{"formula": "MgCo2B2", "sg": "I4/mmm", "case": "(103) surface, ending in Co over B", "xc": "r2SCAN meta-GGA", "WF [eV]": 4.65}